- scandium selenite (Sc2(SeO3)3) (P6_3/m): r2SCAN+rVV10 volume of the conventional unit cell 424.2 Å³, number of formula units Z 2
- ZnGeS2 (P3m1): LDA volume of the conventional unit cell (4 atoms) 76.74 Å³
- scandium aluminum nitride (Sc3AlN4) (P-43m): LDA volume of the conventional unit cell 103.2 Å³, number of formula units Z 1
- 2D layered perovskite cesium antimony iodide: LDA volume of the conventional unit cell (14 atoms) 582.1 Å³
- RbAuC2N2 (R-3): SevenNet-0 (machine-learned potential) volume of the conventional unit cell (hexagonal axes, Z = 9) 1490 Å³
- PrRh2SbN (Cmcm): r2SCAN volume of the conventional unit cell (20 atoms) 351.2 Å³
- Na2Ti2O5 (Ima2): r2SCAN volume of the conventional unit cell (36 atoms) 432.4 Å³, volume per atom 12.01 Å³
- LiAgSn2F10·2H2O (P1): r2SCAN volume of the conventional unit cell 236.4 Å³, number of atoms in the cell 20
- hafnium zirconium selenide (Hf3ZrSe8) (Immm): MACE-MPA-0 (machine-learned potential) volume of the conventional unit cell 639.5 Å³, number of formula units Z 2, volume per atom 26.65 Å³
- intermetallic ScPdGa (Pnma): r2SCAN volume of the conventional unit cell 207.1 Å³, number of atoms in the cell 12
- Cu2FeGeSe4 (I-42m): PET-OMat-S (machine-learned potential) volume of the conventional unit cell (16 atoms) 355.9 Å³, volume per atom 22.25 Å³
- NiAs-type molybdenum mononitride (P6_3/mmc): LDA volume of the conventional unit cell 38.76 Å³, number of atoms in the cell 4